According to r²SCAN+U, Zn₃MnO₄ (#121) has a modulus of the oxygen nuclear quadrupole coupling e²Qq/h of 1.46 MHz and a highest NQR transition frequency for O of 0.436 MHz.